Simulation summary

Ti-Ta-Cd compound Ti2TaCd (space group Fm-3m)
functional: rVV10
density of states within about 0.2 eV of the Fermi energy: 1.261 states/eV per atom
average electron speed at the Fermi level: 2.503 10⁵ m/s

zinc tin vanadium fluoride ZnSnVF6 (space group P-31c)
functional: r2SCAN+U and HSE06
static relative permittivity: 18.1

tantalum arsenide TaAs2 (space group C2/m)
functional: r2SCAN with spin–orbit coupling
remark: The undoped crystal's own electrons and holes change the coefficient by 10 μV/K or more up to 10²⁰ per cm³ at 300 K, up to 10²⁰ at 600 K and up to 10²¹ at 900 K, and the second set's often at heavier doping and lower temperature too. Those values, of which some even have their sign reversed, hang on the overlap, and on giving electrons and holes the same relaxation time. r2SCAN can close a real gap. HSE06 gives these bands no gap
intrinsic Seebeck coefficient along the direction of highest electrical conductivity at 300 K: -26 uV/K
intrinsic Seebeck coefficient along the direction of highest electrical conductivity at 600 K: -50 uV/K
intrinsic Seebeck coefficient along the direction of highest electrical conductivity at 900 K: -64 uV/K
Seebeck coefficient α without doping (second most conductive axis, T = 300 K): 8 uV/K
Seebeck coefficient α without doping (second most conductive axis, T = 600 K): -7 uV/K
Seebeck coefficient α without doping (second most conductive axis, T = 900 K): -16 uV/K

hafnium iron phosphide Hf2FeP (space group P21/m)
functional: r2SCAN
D(EF) with spin-orbit interaction: 0.40 per eV per atom
SOC-corrected cohesive energy: 5.78 eV/atom

Hf-Ni-Cu-Al compound HfNiCuAl (space group F-43m)
functional: r2SCAN
formation energy from the elements: -0.51 eV/atom

barium copper silver phosphide Ba3Cu17AgP6 (space group C2/m)
functional: r2SCAN
electric field gradient Vzz at Ag: 4.73 ×10²¹ V/m²
silver electric field gradient (EFG) asymmetry parameter: 0.15

P4/nmm LaOF(100) on P21/c LaTaO4(100)
functional: r2SCAN+rVV10 with HSE06 band edges
valence band offset (film relative to the substrate): 0.22 eV
conduction band offset (film relative to the substrate): 1.61 eV

AgCuCdSiS4 (space group I-4), Ag-on-Cd antisite, in the growth that favours it most
functional: r2SCAN with HSE06 band edges
formation energy with the Fermi level at midgap: 0.02 eV

Nb3BrCl7 (space group Cm)
functional: r2SCAN+rVV10 shifted to the HSE06 gap
calculated absorption onset energy minus bandgap: 0.29 eV
lowest photon energy with direct absorption coefficient α_dir ≥ 10 μm⁻¹: 1.38 eV
optical absorption coefficient for vertical transitions at a wavelength of 589 nm: 5.0 per μm
ideal solar conversion efficiency of a 0.5 micron thick PV cell without phonon-assisted absorption: 21.3 %

titanium molybdenum telluride TiMo2Te6 (space group C2/m)
functional: r2SCAN+rVV10
position of the reflectivity dip: 690 nm
reflectance at the local minimum of the reflection spectrum: 37 %

yttrium bismuth phosphide Y5BiP6 (space group C2/m)
functional: r2SCAN
C44: 74.9 GPa
C55: 74.9 GPa
C66: 61.1 GPa
C15: -19.3 GPa
C25: 19.5 GPa
C35: -0.1 GPa

Mn-Rh-Pt compound MnRh2Pt (space group P4/mmm)
functional: r2SCAN
electric field gradient Vzz at Mn: -0.81 ×10²¹ V/m²
magnitude of e²qQ/h at the Mn site: 6.48 MHz
highest-frequency Mn NQR line: 1.93 MHz
electric field gradient Vzz at Rh: 2.33 ×10²¹ V/m²
rhodium electric field gradient (EFG) asymmetry parameter: 0.03

AgSnGaF6 (space group P312), at 20 GPa
functional: r2SCAN
volume per atom: 11.9 Å^3/atom

strontium manganese aluminum oxide Sr3Mn2AlO9 (space group P-3m1)
functional: r2SCAN+U
maximum ρλ over the transport axes: 250 ×10⁻¹⁶ Ω m²

cesium iron fluoride CsFeF3 (space group C2/c)
functional: r2SCAN+U
F_vib including zero-point energy at 50 K: 37 meV atom⁻¹
F_vib including zero-point energy at 100 K: 33 meV atom⁻¹
F_vib including zero-point energy at 200 K: 16 meV atom⁻¹
F_vib including zero-point energy at 298 K: -12 meV atom⁻¹
F_vib including zero-point energy at 600 K: -138 meV atom⁻¹
F_vib including zero-point energy at 1000 K: -363 meV atom⁻¹

Y-Cu-Al compound YCu2Al (space group Fm-3m)
functional: r2SCAN
L* (CIELAB colour): 74
a* coordinate in CIELAB color space: 0.00
yellowness (b*): 2
chroma in the CIE L*a*b* colour space: 2

cesium indium bromide Cs4InBr5 (space group I4)
functional: r2SCAN+rVV10
elastic shear modulus: 5.0 GPa
E: 13.3 GPa
Poisson ratio (ν): 0.32
density ρ: 3.94 g/cm³
inverse volume compressibility: 12.1 GPa
Ranganathan–Ostoja-Starzewski anisotropy index: 6.6

calcium rhodium zinc arsenide Ca2Rh4ZnAs3 (space group P-4m2)
functional: r2SCAN
electron occupation of the 4p subshell per arsenic atom: 3.8
DOS-weighted average of E − EF over occupied As 4p states: -4.36 eV

Pd-In-Ga compound Pd8InGa2 (space group Immm)
functional: r2SCAN
formation energy from the elements: -0.51 eV/atom

C20H22F4I2N4O2 (space group P-1)
functional: r2SCAN
Eg (r2SCAN, no SOC): 3.28 eV

HfO2(110) [Fm-3m]/SrZrN2(10-14) [R-3m]
functional: r2SCAN+rVV10 with HSE06 band edges
valence band offset (film relative to the substrate): -1.84 eV
conduction band offset (film relative to the substrate): 2.45 eV

Nb-W-Ir compound Nb4WIr5 (space group P4/mmm)
functional: r2SCAN
maximum ρλ over the transport axes: 9.59 ×10⁻¹⁶ Ω m²

C20H26N4O6 (space group P-1)
functional: r2SCAN+rVV10 shifted to the HSE06 gap
lowest photon energy with direct absorption coefficient α_dir ≥ 1 μm⁻¹: 4.57 eV
calculated absorption onset energy minus bandgap: 0.25 eV
lowest photon energy with direct absorption coefficient α_dir ≥ 10 μm⁻¹: 5.65 eV
optical absorption coefficient for vertical transitions at a wavelength of 589 nm: 0.00 per μm
ideal solar conversion efficiency of a 0.5 micron thick PV cell without phonon-assisted absorption: 0.0 %

KCaSbI6 (space group P312)
functional: r2SCAN+rVV10 shifted to the HSE06 gap
static index of refraction (electronic only): 2.19
electronic contribution to the dielectric constant: 4.81
refractive index at 589 nm: 2.38
birefringence in the long-wavelength limit: 0.023
birefringence (λ = 589 nm): 0.041
Abbe number: 7.1